[PET-OMat-S+D3(BJ) (machine-learned potential)] Ga4Al2InP4Sb3 (#8): unit-cell volume = 676.6 Å³, number of formula units Z = 2
[DFT-r2SCAN] platinum selenide PtSe (#127): conventional cell volume (Z = 4) = 165.1 Å³